First-principles data

When Ca2ZrMoO6 [P-1] is calculated with r2SCAN+U, the net moment per formula unit is 0.00 μB.

We ran r²SCAN on stibiotantalite (TaSbO4) and found that its total magnetic moment per formula unit is 0.00 μB.

When Si5O(PO4)6 [R-3] is calculated with r²SCAN, the magnetic moment is 0.00 μB/formula unit.

When Cu2 K1 Se4 V1 [Ama2] is calculated with r2SCAN+rVV10, the total magnetic moment is 0.00 μB/formula unit.

When Ba3ZnGa [Cmcm] is calculated with rev-vdW-DF2, the total magnetic moment is 0.00 μB per formula unit.

When Ti3IrCo2 [P-3m1] is calculated with BEEF-vdW, the magnetic moment is 2.53 μB per formula unit.

We ran r²SCAN on B1 Be16 C7 [R3m] and found that its net moment per formula unit is 0.00 μB.

When Li3Lu3Mo2O12 [Ia-3d] is calculated with r2SCAN+U, the magnetic moment per formula unit is 0.00 μB.

We ran r2SCAN+rVV10 on Ba2 F1 H1 Sb2 [Pm] and found that its net magnetic moment is 0.00 μB/formula unit.

When LaPd2Zn9 [I41/amd] is calculated with r²SCAN, the total spin moment per formula unit is 0.00 μB.

When Be3 Si1 Zr2 [P-6m2] is calculated with r²SCAN, the net moment per formula unit is 0.00 μB.

When B2 H2 O4 Si1 [I-42d] is calculated with PBE, the total spin moment is 0.00 μB per formula unit.